| crystal | space group | system | functional | remark | result |
|---|---|---|---|---|---|
| Y2PdGe3 | Pmm2 | - | r2SCAN | - | hull distance 37 meV/atom; cohesive energy per atom 4.85 eV/atom; density of states at the Fermi energy 0.35 per eV per atom; unrenormalised electronic heat capacity coefficient 4.92 mJ/(mol K²); crystallographic density D_x 6.70 g/cm3 |
| La3Ni4Ge2Si2 | Immm | - | r2SCAN | - | hull distance 16 meV/atom; cohesive energy per atom 5.09 eV/atom; density of states at the Fermi energy 0.74 per eV per atom; unrenormalised electronic heat capacity coefficient 19.2 mJ/(mol K²); crystallographic density D_x 6.83 g/cm3 |
| Cd2Os(CN)6 | P-31m | - | r2SCAN | - | vibrational entropy at 50 K 34 J/(mol K); vibrational entropy at 100 K 99 J/(mol K); vibrational entropy at 200 K 216 J/(mol K); vibrational entropy at 298 K 310 J/(mol K); vibrational entropy at 600 K 513 J/(mol K); vibrational entropy at 1000 K 681 J/(mol K) |
| Zr3Si | I4/mmm | - | r2SCAN | - | hull distance 296 meV/atom; cohesive energy per atom 5.76 eV/atom; density of states at the Fermi energy 0.83 per eV per atom; unrenormalised electronic heat capacity coefficient 7.84 mJ/(mol K²); crystallographic density D_x 6.18 g/cm3 |
| La2Rh4ZnGe3 | P-4m2 | - | r2SCAN | - | hull distance 1 meV/atom; cohesive energy per atom 5.17 eV/atom; density of states at the Fermi energy 0.65 per eV per atom; unrenormalised electronic heat capacity coefficient 15.3 mJ/(mol K²); crystallographic density D_x 8.72 g/cm3 |
| Y2RuSi | P21/m | - | r2SCAN | - | hull distance 72 meV/atom; cohesive energy per atom 5.44 eV/atom; density of states at the Fermi energy 0.58 per eV per atom; unrenormalised electronic heat capacity coefficient 5.48 mJ/(mol K²); crystallographic density D_x 5.80 g/cm3 |
| In14BiSb | Amm2 | - | r2SCAN | - | cohesive energy per atom 2.39 eV/atom; density of states at the Fermi energy 0.42 per eV per atom; unrenormalised electronic heat capacity coefficient 15.8 mJ/(mol K²); crystallographic density D_x 7.29 g/cm3; formation energy per atom including spin-orbit coupling 0.011 eV/atom |
| RhIrZnGe | F-43m | - | r2SCAN | - | hull distance 74 meV/atom; cohesive energy per atom 4.84 eV/atom; density of states at the Fermi energy 0.44 per eV per atom; unrenormalised electronic heat capacity coefficient 4.16 mJ/(mol K²); crystallographic density D_x 13.19 g/cm3; formation energy per atom including spin-orbit coupling -0.351 eV/atom |
| Hf2Zr6Fe | P-62m | - | r2SCAN | - | hull distance 100 meV/atom; cohesive energy per atom 5.68 eV/atom; density of states at the Fermi energy 1.20 per eV per atom; unrenormalised electronic heat capacity coefficient 25.47 mJ/(mol K²); crystallographic density D_x 8.11 g/cm3; formation energy per atom including spin-orbit coupling 0.039 eV/atom |
| RuIrZnGa | F-43m | - | r2SCAN | - | hull distance 73 meV/atom; cohesive energy per atom 4.70 eV/atom; density of states at the Fermi energy 0.88 per eV per atom; unrenormalised electronic heat capacity coefficient 8.32 mJ/(mol K²); crystallographic density D_x 13.16 g/cm3; formation energy per atom including spin-orbit coupling -0.263 eV/atom |
| ZrRhSb | F-43m | - | r2SCAN | - | molar heat capacity at constant volume at 50 K 18.3 J/(mol K); molar heat capacity at constant volume at 100 K 47.7 J/(mol K); molar heat capacity at constant volume at 200 K 66.3 J/(mol K); molar heat capacity at constant volume at 298 K 70.8 J/(mol K); molar heat capacity at constant volume at 600 K 73.8 J/(mol K); molar heat capacity at constant volume at 1000 K 74.4 J/(mol K) |
| Ca2Co5Si4 | Fmmm | - | r2SCAN | - | hull distance 83 meV/atom; cohesive energy per atom 4.64 eV/atom; density of states at the Fermi energy 0.32 per eV per atom; unrenormalised electronic heat capacity coefficient 8.4 mJ/(mol K²); crystallographic density D_x 4.99 g/cm3 |
| Zr2TiCo6Sn3 | Immm | - | PBEsol+DMFT | - | linear specific heat coefficient γ 85.12 mJ/(mol K²) |
| SrCe2PuAs4 | P2/m | - | r²SCAN+rVV10 | - | hull distance 9 meV/atom; cohesive energy per atom 4.85 eV/atom; density of states at the Fermi energy 0.63 per eV per atom; unrenormalised electronic heat capacity coefficient 11.84 mJ/(mol K²); crystallographic density D_x 6.86 g/cm3 |
| Zr4NiSn | I422 | on the lattice of Zr4NiGe | PBEsol+DMFT | - | linear specific heat coefficient γ 14.940 mJ/(mol K²) |
| Pd6NiAl2 | Fmmm | - | PBEsol+DMFT | - | linear specific heat coefficient γ 21.933 mJ/(mol K²) |
| CoPt3Se8 | R-3m | nanosheet, thickness of 2 layers | PBEsol+DMFT | - | linear specific heat coefficient γ 10.88 mJ/(mol K²) |
| wurtzite-derived ZnSiN2 | - | - | harmonic phonons in HSE06 (as a correction to r²SCAN's) | - | vibrational contribution to the entropy at T = 298 K at the HSE06 level 53.6 J/(mol K); heat capacity at 298 K in the harmonic approximation (HSE06) 62.4 J/(mol K); upper-to-lower edge frequency ratio of the lowest phonon band gap (HSE06, 1 if no gap) 1.22; HSE06 hybrid-functional frequency of the top Gamma-point mode excluding the LO shift 959 1/cm; wavenumber of the largest imaginary mode at the HSE06 level (written as negative, 0 if absent) 0 1/cm; wavenumber of the lowest-lying q = 0 optical phonon at the HSE06 level (negative for an unstable mode) 147 1/cm |
| La2Pd6As | C2/m | - | r2SCAN | - | hull distance 55 meV/atom; cohesive energy per atom 4.75 eV/atom; density of states at the Fermi energy 0.70 per eV per atom; unrenormalised electronic heat capacity coefficient 14.85 mJ/(mol K²); crystallographic density D_x 9.59 g/cm3 |
| CaFeP2O7 | P-1 | - | r²SCAN+U | - | vibrational entropy at 50 K 12 J/(mol K); vibrational entropy at 100 K 46 J/(mol K); vibrational entropy at 200 K 121 J/(mol K); vibrational entropy at 298 K 186 J/(mol K); vibrational entropy at 600 K 334 J/(mol K); vibrational entropy at 1000 K 462 J/(mol K) |
| Ge0.09Se0.67S0.24 glass | - | - | r²SCAN+rVV10 | a learned potential made the glass | phonon entropy at 300 K 4.88 k_B per atom; zero point energy E_ZP 30.0 meV/atom |
| CaPt | P63/mmc | - | r2SCAN | - | hull distance 0.0 meV/atom; cohesive energy per atom 4.85 eV/atom; density of states at the Fermi energy 0.31 per eV per atom; unrenormalised electronic heat capacity coefficient 1.46 mJ/(mol K²); crystallographic density D_x 8.11 g/cm3; formation energy per atom including spin-orbit coupling -0.914 eV/atom |
| HgInCl | I4/mmm | - | r²SCAN+rVV10 | - | hull distance 33 meV/atom; cohesive energy per atom 2.21 eV/atom; density of states at the Fermi energy 0.07 per eV per atom; unrenormalised electronic heat capacity coefficient 0.48 mJ/(mol K²); crystallographic density D_x 7.07 g/cm3; formation energy per atom including spin-orbit coupling -0.632 eV/atom |
| Ba2In2Sb2P | P-1 | - | r²SCAN+rVV10 | - | hull distance 115 meV/atom; cohesive energy per atom 3.47 eV/atom; density of states at the Fermi energy 0.22 per eV per atom; unrenormalised electronic heat capacity coefficient 3.57 mJ/(mol K²); crystallographic density D_x 5.88 g/cm3; formation energy per atom including spin-orbit coupling -0.771 eV/atom |
| BaMg4Au2 | P42/mnm | - | r2SCAN | - | hull distance 0.0 meV/atom; cohesive energy per atom 2.77 eV/atom; density of states at the Fermi energy 0.43 per eV per atom; unrenormalised electronic heat capacity coefficient 7.14 mJ/(mol K²); crystallographic density D_x 6.23 g/cm3; formation energy per atom including spin-orbit coupling -0.531 eV/atom |
| FeCo7 | P4/mmm | - | r2SCAN | - | hull distance 48 meV/atom; cohesive energy per atom 4.73 eV/atom; density of states at the Fermi energy 0.69 per eV per atom; unrenormalised electronic heat capacity coefficient 12.96 mJ/(mol K²); crystallographic density D_x 8.88 g/cm3 |
| TiMn6Ge6 | P6/mmm | - | r2SCAN | - | hull distance 31 meV/atom; cohesive energy per atom 3.86 eV/atom; density of states at the Fermi energy 0.30 per eV per atom; unrenormalised electronic heat capacity coefficient 9.4 mJ/(mol K²); crystallographic density D_x 7.47 g/cm3 |
| L10 CoPt | - | - | PBEsol+DMFT | - | linear specific heat coefficient γ 35.76 mJ/(mol K²) |
| MgZr2Ge2 | P4/mbm | - | r2SCAN | - | hull distance 76 meV/atom; cohesive energy per atom 4.84 eV/atom; density of states at the Fermi energy 0.38 per eV per atom; unrenormalised electronic heat capacity coefficient 4.45 mJ/(mol K²); crystallographic density D_x 6.10 g/cm3 |
| CoSn2 | I4/mcm | - | PBEsol+DMFT | - | linear specific heat coefficient γ 4.686 mJ/(mol K²) |
| RhCu | P4/nmm | - | r2SCAN | - | lowest zone-centre optic mode frequency (negative when imaginary) 122.5 1/cm; isotropically averaged linear thermal expansion coefficient (TEC) at 300 K 10.38 ppm/°C; Grüneisen parameter at 300 K 2.041; C_p at 300 K 49.24 J/(mol K); entropy at 298.15 K 64.66 J/(mol K) |
| Ca5MnSe6 | C2/m | - | r²SCAN+rVV10 | - | vibrational entropy at 50 K 42 J/(mol K); vibrational entropy at 100 K 148 J/(mol K); vibrational entropy at 200 K 314 J/(mol K); vibrational entropy at 298 K 426 J/(mol K); vibrational entropy at 600 K 630 J/(mol K); vibrational entropy at 1000 K 781 J/(mol K) |